At the WC level, tetragonal ScAuHg (P4/mmm, No. 123) shows a density of states within about 0.2 eV of the Fermi level of 0.497 states/eV per atom.